## Tl3AsSe3 (space group R3m)
DFT (LDA) results
cell volume (hexagonal axes, Z = 3): 552.2 Å³

## In1 O1 Se2 Y1 (space group P4/nmm)
DFT-r2SCAN results
cell volume: 212.3 Å³
number of atoms in the cell: 10

## TlAuO2 (space group R-3m)
r2SCAN+rVV10 results
cell volume (hexagonal axes): 192.8 Å³
number of atoms in the cell: 12

## Cu3SbSe4 (space group Pmm2)
PET-OMat-S (machine-learned potential) results
cell volume (8 atoms): 187.5 Å³

## Cu5 Ni2 Pt7 W2 (space group I-42m)
DFT-PBEsol results
cell volume: 430.8 Å³
number of formula units Z: 2

## SnSiGe2 (space group R3m)
DFT-PBE results
cell volume (hexagonal axes): 310.0 Å³
number of formula units Z: 3
volume per atom: 25.83 Å³

## Ge4 Si1 Sn3 (space group Pmn21)
r2SCAN+rVV10 results
cell volume: 420.6 Å³
number of atoms in the cell: 16

## BiFe2SbO6 (space group R3)
r2SCAN+U results
cell volume (hexagonal axes, 30 atoms): 386.1 Å³

## Bi1 Li1 O3 (space group R-3)
SevenNet-l3i5 (machine-learned potential) results
cell volume (hexagonal axes, Z = 6): 392.0 Å³
volume per atom: 13.07 Å³

## Cs2 Fe1 O6 Sr1 (space group Fm-3m)
DFT-r2SCAN results
remark: not the ground state
cell volume: 671.6 Å³
number of formula units Z: 4

## Cl1 Hg2 I1 (space group I4mm)
DFT-PBEsol results
cell volume: 249.1 Å³
number of formula units Z: 2
volume per atom: 31.13 Å³

## As1 Ga2 In1 N2 (space group Imm2)
DFT-PBEsol results
cell volume: 191.1 Å³
number of formula units Z: 2
volume per atom: 15.93 Å³

## B1 Bi2 Ga1 In2 Sb2 (space group Pmm2)
DFT-r2SCAN results
cell volume (8 atoms): 243.4 Å³

## Au1 Ba6 Pd1 (space group R-3)
DFT-r2SCAN results
cell volume (hexagonal axes, 24 atoms): 1262 Å³

## Cs1 O4 P1 Zn1 (space group Pnma)
DFT-r2SCAN results
cell volume: 472.9 Å³
number of atoms in the cell: 28

## Zr3Sc2Zn (space group P4/mmm)
vdW-DF-cx results
cell volume (6 atoms): 126.1 Å³

## O11 Sc2 Si4 (space group P-1)
DFT (LDA) results
cell volume: 232.5 Å³
number of formula units Z: 1

## Nb4 Si3 W1 (space group I4/mcm)
DFT-r2SCAN results
cell volume (32 atoms): 500.2 Å³

## AgBe4SbO7 (space group P63mc)
DFT-r2SCAN results
cell volume: 229.3 Å³
number of atoms in the cell: 26

## Ag2 Al1 Mg1 Se4 (space group I-4)
r2SCAN+rVV10 results
cell volume (16 atoms): 402.2 Å³

## Pd1 Si2 (space group Fm-3m)
DFT-r2SCAN results
cell volume (12 atoms): 192.0 Å³

## As3 Cu1 Sn2 (space group Cc)
r2SCAN+SOC results
cell volume: 613.2 Å³
number of atoms in the cell: 24
volume per atom: 25.55 Å³

## TaNbP2 (space group C2)
PET-OMAD-S (machine-learned potential) results
cell volume: 496.2 Å³
number of formula units Z: 8

## SiSe (space group P-1)
r2SCAN+rVV10 results
cell volume: 1895 Å³
number of formula units Z: 40
volume per atom: 23.69 Å³

## Ge2 Ni1 Y1 (space group Amm2)
DFT-PBEsol results
cell volume (8 atoms): 157.5 Å³

## B2 C1 Ce1 Rh2 (space group I4/mmm)
DFT-r2SCAN results
cell volume: 150.2 Å³
number of formula units Z: 2
volume per atom: 12.52 Å³

## Br1 Ca2 F3 (space group Pn-3m)
DFT-r2SCAN results
cell volume: 221.6 Å³
number of atoms in the cell: 12
volume per atom: 18.47 Å³

## Bi1 Rb3 S3 (space group P213)
r2SCAN+rVV10 results
cell volume: 930.2 Å³
number of formula units Z: 4

## Cs1 Ga2 K1 Pb2 (space group P4mm)
DFT-PBEsol results
cell volume: 203.9 Å³
number of formula units Z: 1
volume per atom: 33.98 Å³

## C2 Hf1 Se2 Th2 (space group I41/acd)
DFT-r2SCAN results
cell volume: 1169 Å³
number of formula units Z: 8

## Se1 Te1 Ti1 (space group P3m1)
PBE+D3(BJ) results
cell volume: 68.89 Å³
number of atoms in the cell: 3

## Mg1 Se4 Te1 Zn4 (space group Imm2)
WC results
cell volume: 496.4 Å³
number of formula units Z: 2